DFT results

With r2SCAN, we obtain for SrGaGe (P-6m2) a wavelength (dip in reflectance) of 640 nm and a reflectance (dip in reflectance) of 30 %.
Calculations on K2LiSb (F-43m) with PBEsol yield a volume of 29.5 Å³ per atom.
Calculations on Sr6Y2Al4O15 (C2) with r2SCAN yield an energy above hull of 0.0 meV/atom, a cohesive energy of 6.16 eV/atom and a density of 4.50 g/cm³.
Calculations on Sc2Zr3N4 (P-3m1) with MACE-MPA-0 (machine-learned potential) yield a formation energy of -1.67 eV per atom.
With r2SCAN, we obtain for Pt2AgZn3 (P4/mmm) a reflectance (450 nm) of 48 %, a reflectance (550 nm) of 61 %, a reflectance (633 nm) of 68 % and a reflectance (650 nm) of 69 %.
With r²SCAN+rVV10, we obtain for a two-dimensional crystal of AcSbOSe2 (P4/nmm) (2-layer) a cleavage energy of 0.51 J/m².
Calculations on Hf3Pt2FeAl3 (P-62m) with r2SCAN yield a spin polarisation near the Fermi level of -21.58 % and a largest spin moment on one atom of 1.562 μB.
With r2SCAN, we obtain for YScGeO5 (C2/c) a density of 4.70 g/cm³.